Within PBEsol, Pb3Hg2Sn3S8 (space group Cm) is found to have a computed bandgap of 0.22 eV.
SrPbPBr (space group Pmm2, no. 25) was studied in GW (G0W0@PBE), where its computed bandgap equals 0.98 eV.
Within HSE06, the (100) surface of TaNb7 (space group I4/mmm) (9.2 Å film) is found to have a computed bandgap of 0.00 eV.
Within HSE06, ZrPdGe (space group P63mc) is found to have a computed bandgap of 0.00 eV.
Ag16BiMg8Ga7F56 (space group C2/m, no. 12) was studied in HSE06, where its computed bandgap equals 3.91 eV.
Tl2UBr5Cl (space group I4mm, no. 107) was studied in HSE06, where its computed bandgap equals 3.08 eV.
Within HSE06@PBE, a sheet of SnSeS is found to have a computed bandgap of 1.58 eV.
Within r2SCAN, ScPd6Sb2 (space group C2/m) is found to have a computed bandgap of 0.00 eV.
Within r2SCAN+rVV10, Pr4O3I4 (space group Pmm2, no. 25) (remark: 4f levels left out) is found to have a computed bandgap of 0.91 eV.
Within HSE06, Cs4AgAuP2 (space group C2/m, no. 12) is found to have a computed bandgap of 1.41 eV.
Within HSE06, CoPdSb (space group P4/nmm, no. 129) is found to have a computed bandgap of 0.00 eV.
Within r2SCAN+rVV10, BaPr3Cu4 (space group Pmmm, no. 47) (remark: 4f levels left out) is found to have a computed bandgap of 0.00 eV.
SbCoF6 (space group R-3, no. 148) was studied in r2SCAN (remark: doubtful: the run may have ended in a false, metastable or unconverged electronic or spin state), where its computed bandgap equals 0.00 eV.
Within HSE06, the (0 1 0) facet of InAl3P3As (space group Cm, no. 8) (6.0 Å slab) is found to have a computed bandgap of 1.13 eV.
Within HSE06, CuAu2F12 (space group C2/c, no. 15) is found to have a computed bandgap of 3.18 eV.
Within PBE0, Mg4STe3 (space group Cm, no. 8) ((001) in-plane biaxial strain of -2%) is found to have a computed bandgap of 3.43 eV.